Calculated properties

beta-AgMgSb (space group P4/nmm, #129) / MACE-MPA-0 (machine-learned potential) / unit cell volume (Z = 2) 136.5 Å³ / volume per atom 22.76 Å³
MnSb2Ti6 (space group P-62m, #189) / PBEsol / unit cell volume (Z = 1) 152.8 Å³
AsBrCd2 (space group P3m1, #156) / PBE / unit cell volume (4 atoms) 131.6 Å³
Ag2CdGeSe3Te (space group Cm, #8) / r²SCAN / unit cell volume (Z = 2) 444.3 Å³
PuTe2 (space group P4/nmm, #129) / PBEsol / unit cell volume 166.0 Å³ / number of atoms in the cell 6 / volume per atom 27.67 Å³
Ni3AgIn5 (space group I-4m2) / r²SCAN / unit cell volume (Z = 2) 345.0 Å³ / volume per atom 19.17 Å³
AlO4Ta (space group Pnc2, #30) / SevenNet-0 (machine-learned potential) / unit cell volume (Z = 2) 125.0 Å³
Zn3CdSe4 (space group P-43m) / Stillinger-Weber (force field) / unit cell volume 191.2 Å³ / number of formula units Z 1
ordered Mg0.5Zn0.5O (space group R-3m, #166) / PBE / unit cell volume (hexagonal axes, 12 atoms) 120.3 Å³ / volume per atom 10.02 Å³
BInN2 (space group P-4m2, #115) / LDA / unit cell volume (Z = 1) 39.10 Å³
Cu2NiO4 (space group R3m, #160) / r²SCAN / unit cell volume (hexagonal axes) 411.6 Å³ / number of formula units Z 6
PdNi5Te6Se2 (space group R3m) / SevenNet-0 (machine-learned potential) / unit cell volume (hexagonal axes) 903.7 Å³ / number of formula units Z 3
BaRh2S6Si (space group P2_1/c, #14) / r²SCAN / unit cell volume 888.4 Å³ / number of atoms in the cell 40 / volume per atom 22.21 Å³
MgHfO3 (space group R3c) / PBE / unit cell volume (hexagonal axes) 348.6 Å³ / number of atoms in the cell 30 / volume per atom 11.62 Å³
rock-salt NTi (space group Fm-3m, #225) / LDA / unit cell volume 72.60 Å³ / number of atoms in the cell 8
Ge4In6Tb11 (space group I4/mmm, #139) / r²SCAN / unit cell volume (84 atoms) 2166 Å³
Ni (space group Pm-3n, #223) / PBEsol / unit cell volume 85.02 Å³ / number of atoms in the cell 8
Bi3Ca3Rh (space group R3c, #161) / r²SCAN / unit cell volume (hexagonal axes, 42 atoms) 1187 Å³
Au2IrPd4Pt (space group I4/mmm, #139) / r²SCAN+rVV10 / unit cell volume 243.9 Å³ / number of formula units Z 2
AgHgPd2 (space group P4/mmm, #123) / HSE06 / unit cell volume 67.60 Å³ / number of atoms in the cell 4
Ge2Ru (space group I4/mmm, #139) / MACE-MPA-0 (machine-learned potential) / unit cell volume (6 atoms) 92.05 Å³
MoZn2Ga (space group P4/mmm) / r²SCAN / unit cell volume 57.28 Å³ / number of formula units Z 1
Cu2LaO2ScTe2 (space group P4mm, #99) / MACE-MPA-0 (machine-learned potential) / unit cell volume 153.5 Å³ / number of atoms in the cell 8
NaCeON (space group R-3m) / r²SCAN / unit cell volume (hexagonal axes) 343.4 Å³ / number of formula units Z 6
MoN2Ta (space group P6_3/mmc, #194) / PET-OMat-S (machine-learned potential) / unit cell volume 83.98 Å³ / number of formula units Z 2
CdHg2In (space group C222, #21) / r²SCAN / unit cell volume (8 atoms) 201.6 Å³ / volume per atom 25.20 Å³
MgPmZn4 (space group F-43m, #216) / r²SCAN / unit cell volume 434.9 Å³ / number of formula units Z 4
Be4Co2Rh3 (space group I4/mmm, #139) / r²SCAN / unit cell volume (18 atoms) 185.8 Å³
AlCo5Sc12 (space group Immm, #71) / r²SCAN / unit cell volume (36 atoms) 690.1 Å³
In2AlGaSb3As (space group Cm) / PET-OMat-S (machine-learned potential) / unit cell volume (16 atoms) 502.6 Å³
BrO2Pb2Tl (space group P4/nmm, #129) / HSE06+D3 / unit cell volume 271.1 Å³ / number of formula units Z 2
AsCsK2S4 (space group I-42m, #121) / r²SCAN+rVV10 / unit cell volume (16 atoms) 523.7 Å³